First-principles data

TaNb5N6 (P-6m2) was studied in MACE-MPA-0 (machine-learned potential), where its lowest optical phonon at the zone centre (negative if imaginary) equals 79.90 cm⁻¹.
NiMnF6 (R-3) was studied in HSE06, where its computed least direct gap equals 4.30 eV.
Tl4Bi3MnS8 (R-3m) was studied in r2SCAN+rVV10, where its computed band gap equals 0.00 eV.
Within r2SCAN, the (021) monoclinic Al7N8Y surface (Cm) (Al4N3-terminated, with N beneath, from the bulk band edges) is found to have a surface electron affinity of 2.09 eV.
Within r2SCAN, Ho4Rh7Ge6 (Im-3m) is found to have a plasma energy of 2.9 eV, a root mean square Fermi speed of 0.31 ×10⁶ m/s, a states of both spins at Fermi level of 0.54 per eV per atom, an electron phonon coupling lambda of 0.36, a transport electron phonon coupling of 0.38 and a phonon energy below which half of the transport coupling lies of 17 meV.
monoclinic GaPS2Se2 (C2) was studied in r2SCAN+rVV10, where its shear modulus equals 18.3 GPa, its Young's modulus equals 45.1 GPa, its Poisson ratio equals 0.23, its density equals 3.73 g/cm³, its hydrostatic bulk modulus equals 26.2 GPa and its universal anisotropy index equals 2.6.
Dy-211 (BaCuDy2O5) was studied in r2SCAN, where its vibrational free energy (50 K) equals 52 meV/atom, its vibrational free energy (100 K) equals 49 meV/atom, its vibrational free energy (200 K) equals 37 meV/atom, its vibrational free energy (298 K) equals 16 meV/atom, its vibrational free energy (600 K) equals -87 meV/atom and its vibrational free energy (1000 K) equals -281 meV/atom.
Fe substituting for Sc (FeSc) in thortveitite-type Ge2O7Sc2 (under the most favorable growth conditions for the defect) was studied in r2SCAN with HSE06 band edges (remark: further charges may be stable; The perfect crystal gains by a distortion that a defect or a carrier set off in another calculation, so it is probably unstable at 0 K, and these numbers are for the undistorted form), where its formation energy with Fermi level at valence band top (charge -3) equals 16.66 eV.
Within QSGW, cubic Al2RuTi (F-43m) (+1.5% (111) biaxial strain) is found to have a computed band gap of 0.63 eV.
the (201) monoclinic Co2Fe8Ga surface (C2/m) was studied in r2SCAN, where its work function equals 4.11 eV.
Within r2SCAN+rVV10, BrH phase III is found to have a mean electron mass of 0.41 m_e.
trigonal CsF3K2 (P-3m1) was studied in r2SCAN, where its electron density of states mass equals 0.52 m_e, its effective density of conduction states at 300 K equals 9.5e+18 per cm³, its distance to the next conduction band equals 0.80 eV, its hole mass equals 15 m_e, its hole density of states mass equals 27 m_e and its effective density of valence states at 300 K equals 3.5e+21 per cm³.
Within r2SCAN with HSE06 band edges, a H interstitial defect (H_i) in cubic AsRuTa (F-43m) (under the most favorable growth conditions for the defect) is found to have a formation energy with Fermi level at valence band top (charge +1) of 0.94 eV and a formation energy with Fermi level at valence band top (charge -1) of 3.38 eV.
tetragonal Al3NbRu2 (P4/mmm) (applied [001]–[100] shear of +3.38%) was studied in r2SCAN, where its density of states within about 0.2 eV of the Fermi level equals 0.665 states/eV per atom, its energy relative to the unstrained cell equals 6.352 meV/atom and its shear stress equals 4.203 GPa.
Within r2SCAN+rVV10, triclinic C16H11AgN4O3 (P-1) is found to have a field gradient Vzz (Ag) of -20.8 ×10²¹ V/m² and a field gradient's asymmetry (Ag) of 0.19.
tetragonal AuRh2Si (P4/mmm) was studied in r2SCAN, where its interband ε2 (0.5 eV) equals 38, its interband ε2 (0.75 eV) equals 27, its interband ε2 (1 eV) equals 22, its interband ε2 (1.25 eV) equals 24, its interband ε2 (1.5 eV) equals 26 and its interband ε2 (2 eV) equals 22.
tetragonal MnRu5Sc2Si2 (P4/mbm) was studied in r2SCAN, where its electrons per atom (filled shells, Si 3p) equals 2.7 and its band centre from the Fermi level (filled shells, Si 3p) equals -4.23 eV.
triclinic C24H38Br2NiO2P2 (P-1) was studied in r2SCAN+rVV10, where its shear modulus equals 5.7 GPa, its Young's modulus equals 14.7 GPa, its Poisson ratio equals 0.30, its density equals 1.69 g/cm³, its hydrostatic bulk modulus equals 11.4 GPa and its universal anisotropy index equals 1.2.
Pm-3m TiRe(110) on an Ia-3 lutetium oxide (110) substrate was studied in r2SCAN+rVV10 (remark: this method failed a lab check: work of separation), where its work of separation equals 1.64 J/m².
Within r2SCAN, monoclinic LaNaO6Te2 (C2/c) is found to have an energy above hull of 29 meV/atom, a cohesive energy of 4.62 eV/atom, a density of 5.66 g/cm³ and a formation energy with spin-orbit coupling of -1.951 eV/atom.
rhombohedral Cu3NbSe3Te (R3m) was studied in HSE06, where its computed band gap equals 1.92 eV.
Within r2SCANh, rhombohedral MoO6V3 (R3) is found to have an energy of formation of -2.57 eV/atom.
Ca2Pt4Ga3 (Cmce) was studied in r2SCAN, where its plasma frequency equals 3.66 eV, its rms Fermi velocity equals 5.32 ×10⁵ m/s, its resistivity times mean free path equals 20.8 ×10⁻¹⁶ Ω m², its lowest plasma frequency equals 3.60 eV, its highest plasma frequency equals 3.75 eV and its resistivity times mean free path along best axis equals 19.0 ×10⁻¹⁶ Ω m².
Within r2SCAN+rVV10, rhombohedral C9H27Ge4 (R-3) is found to have a nearest neighbours (C–H) of 1.09 Å, a nearest neighbours (Ge–C) of 1.96 Å and a nearest neighbours (Ge–Ge) of 2.44 Å.
Within r2SCAN, SiGe(001) covered by iridium is found to have an interface energy of -0.89 J/m².
Within r2SCAN, the (211) tetragonal InRh2Sc surface (P4/mmm) is found to have a surface energy of 1.85 J/m2.
Within r2SCAN+rVV10, monoclinic LaSe2 (P21/c) is found to have an energy of formation of -2.04 eV/atom.
monoclinic BrCuO4Tc (C2/m) was studied in r2SCAN+U, where its quadrupole coupling size (Tc) equals 10.2 MHz, its highest NQR line (Tc) equals 1.65 MHz, its field gradient Vzz (Br) equals 69.3 ×10²¹ V/m², its field gradient's asymmetry (Br) equals 0.34, its quadrupole coupling size (Br) equals 517 MHz and its highest NQR line (Br) equals 263 MHz.
Within HSE06, the (100) orthorhombic In2STe2 surface (Imm2) (t_film = 8.7 Å) is found to have a mean distance to the nearest neighbour of 2.540 Å, a distance between the film's outermost nuclei of 7.888 Å and a shortest distance between two atoms of 2.392 Å.
cubic perovskite RbPbCl3 (Pm-3m) was studied in r2SCAN+rVV10, where its computed least direct gap equals 2.32 eV and its computed band gap with spin-orbit coupling equals 1.02 eV.
hexagonal OZr (applied [0001]–[1-100] shear of +1.8%) was studied in r2SCAN, where its lowest optical phonon at the zone centre (negative if imaginary) equals 189.7 cm⁻¹.
trigonal CaIrO6Y (P-31c) was studied in r2SCAN, where its mean field temperature equals 196 K, its Curie Weiss temperature equals 196 K and its magnon bandwidth equals 74 meV.